Computed values

We ran HSE03 on HfTiZr2O2 (space group #1) and found that its conventional cell volume (12 atoms) is 177.7 Å³.

We ran r2SCAN+D4 on chlorine perchlorate (Cl2O4) (space group #62) and found that its cell volume is 404.6 Å³ and its number of formula units Z is 4.

We ran r²SCAN on Cd2Zn3O5 (space group P4/mmm) and found that its volume of the conventional unit cell is 118.2 Å³ and its number of formula units Z is 1.

When Sc3CoC4 (space group #71) is calculated with r2SCAN+rVV10, the volume of the conventional unit cell (16 atoms) is 175.7 Å³.

When triiron boride (Fe3B) (space group #62) is calculated with MACE-MPA-0 (machine-learned potential), the unit cell volume (Z = 4) is 156.3 Å³ and the volume per atom is 9.769 Å³.

When ordered Zr0.5Ti0.5S3 (space group #6) is calculated with r2SCAN+D3(BJ)-ATM, the unit cell volume is 158.7 Å³ and the number of atoms in the cell is 8.

We ran SevenNet-l3i5 (machine-learned potential) on zinc germanium diarsenide (ZnGeAs2) (space group #40) and found that its volume of the unit cell (Z = 8) is 758.1 Å³ and its volume per atom is 23.69 Å³.

When MgCoZn12 (space group #12) is calculated with PBEsol, the volume of the unit cell (28 atoms) is 393.7 Å³.

We ran PBE on rock-salt hafnium(III) nitride and found that its conventional cell volume (Z = 4) is 93.83 Å³.

When Sc2Pt2Ni2ZnIn (space group P-4m2) is calculated with r²SCAN, the unit cell volume is 124.7 Å³ and the number of atoms in the cell is 8.

We ran r2SCAN0 on B2 RhAl (space group Pm-3m) and found that its volume of the conventional unit cell is 25.78 Å³, its number of atoms in the cell is 2 and its volume per atom is 12.89 Å³.

When W2C (space group Pbcn) is calculated with AM05, the cell volume V (Z = 4) is 146.4 Å³ and the volume per atom is 12.20 Å³.

We ran r²SCAN on HgHf2Zr2N3 (space group #194) and found that its unit cell volume (16 atoms) is 229.6 Å³.

We ran r2SCAN+U on NaFe5O8 (space group #8) and found that its unit cell volume is 310.0 Å³ and its number of formula units Z is 2.

We ran PET-OMAD-S (machine-learned potential) on ScPd6Ga2 (space group #12) and found that its volume of the unit cell is 269.9 Å³ and its number of atoms in the cell is 18.

We ran EAM (force field) on NiCu5Al4 (space group #156) and found that its unit-cell volume (10 atoms) is 138.4 Å³ and its volume per atom is 13.84 Å³.

When Na2MgRhO4 (space group P2/m) is calculated with r²SCAN, the conventional cell volume (Z = 1) is 84.72 Å³ and the volume per atom is 10.59 Å³.

We ran HSE06 on Ba2Ga3Ge (space group #191) and found that its volume of the unit cell (12 atoms) is 341.8 Å³ and its volume per atom is 28.48 Å³.

When HfZn2 (space group P-3m1) is calculated with PET-OMAD-S (machine-learned potential), the volume of the unit cell (6 atoms) is 97.38 Å³ and the volume per atom is 16.23 Å³.

We ran r2SCAN+rVV10 on CdZnP4 (space group #20) and found that its unit-cell volume is 1017 Å³, its number of formula units Z is 8 and its volume per atom is 21.19 Å³.

We ran PBEsol on Zr3Mo2Si3 (space group P63/mcm) and found that its unit cell volume (Z = 2) is 266.0 Å³.

We ran GFN1-xTB (tight binding) on Si4Sn3Ge (space group #1) and found that its cell volume V is 204.8 Å³ and its number of formula units Z is 1.

When yttrium orthoniobate (YNbO4) (space group #141) is calculated with r²SCAN, the cell volume V (24 atoms) is 349.7 Å³.

When W2IrRh (space group #25) is calculated with HSE06, the cell volume (4 atoms) is 58.34 Å³.

When Rh2CdIn3 (space group Fmmm) is calculated with MACE-MPA-0 (machine-learned potential), the conventional cell volume (24 atoms) is 520.9 Å³.

When VWC2 (space group R3m) is calculated with r²SCAN, the unit-cell volume (hexagonal axes) is 580.8 Å³ and the number of formula units Z is 15.

We ran CHGNet 0.3.0 (machine-learned potential) on HfZr3S8 (space group #166) and found that its cell volume (hexagonal axes) is 735.9 Å³ and its number of formula units Z is 3.

When ScBiO2S (space group #107) is calculated with PBE, the unit cell volume is 161.7 Å³ and the number of atoms in the cell is 10.

We ran PBE+D3 on In2GaAlS6 (space group R3) and found that its cell volume (hexagonal axes, 30 atoms) is 601.4 Å³ and its volume per atom is 20.05 Å³.

We ran SCAN on hexagonal close-packed zinc metal and found that its cell volume (2 atoms) is 28.92 Å³.

We ran r2SCAN+rVV10 on Na2InPuI6 (space group #146) and found that its unit-cell volume (hexagonal axes) is 1218 Å³ and its number of atoms in the cell is 30.

We ran HSE06 on CdHgZnSe3 (space group #8) and found that its unit-cell volume (24 atoms) is 651.5 Å³ and its volume per atom is 27.15 Å³.